formula; symmetry; system; functional; result
V2MoSe6; P-1; C2/m order; HSEsol; calculated energy gap 0.00 eV
CsMnCl3·2H2O; Pcca; -; r2SCAN+U; "5p orbital population per Cs atom (occupied states) 6.0; Cs 5p-band center vs. VBM (occupied states) -6.80 eV; 3d orbital population per Mn atom (occupied states) 5.2; Mn 3d-band center vs. VBM (occupied states) -2.21 eV; 2p orbital population per O atom (occupied states) 5.0; O 2p-band center vs. VBM (occupied states) -4.91 eV"
LaSc2Ag; P4/mmm; -; r²SCAN; "free-carrier plasma frequency 3.36 eV; RMS Fermi velocity 3.27 ×10⁵ m/s; interconnect figure of merit ρλ 15.9 ×10⁻¹⁶ Ω m²; plasma frequency along the direction where it is lowest 1.54 eV; ħω_p (max) 3.96 eV; ρλ product along the best axis 12.0 ×10⁻¹⁶ Ω m²"
orthorhombic Y2W3O12; Pbcn; -; r²SCAN; bulk elastic modulus 34 GPa
DyAl3Cl12; P3112; Mg-on-Dy substitution (Mg_{Dy}); r2SCAN+rVV10 with HSE06 band edges; "0–0 transition energy for electron capture starting from charge state 0 4.48 eV; lattice reorganization energy λ (e⁻ capture, initial q = 0) 1.54 eV; ⟨ħω⟩ (e⁻ capture, initial q = 0) 34 meV; classical NMP barrier (e⁻ capture, initial charge state 0) 1.40 eV; PL peak position for radiative electron capture by the 0 charge state 2.94 eV; PL FWHM (300 K, electron capture, initial charge 0) 0.71 eV"
AuAs4; P21/c; -; r²SCAN; "average atomic basin volume of gold from Bader analysis 23.1 Å3; average atomic basin volume of arsenic from Bader analysis 22.5 Å3"
Mo8Pd; I4/mmm; -; GGA-PBEsol; frequency of the lowest Γ-point optical mode (negative values denote imaginary frequencies) 80.59 cm^-1
Fe3Ge(110) surface; Fm-3m; 6.0 Å film; r²SCAN; specific surface energy 1.70 J/m²